Simulation summary

We ran r2SCAN on Ti5TaC5 [C2/m] and found that its conventional cell volume is 247.3 Å³ and its number of formula units Z is 2.

We ran PBEsol on AgCuZn4 [C2/m] and found that its conventional cell volume (12 atoms) is 165.2 Å³.